DFT results

| Compound | Space group | Theory | Result |
|---|---|---|---|
| Ir4CdBa3K8O16 | C2 | r2SCANh | conventional cell volume (64 atoms) 1123 Å³ |
| half-Heusler CoZrSb | - | PBE+D3 | conventional cell volume (Z = 4) 219.2 Å³ |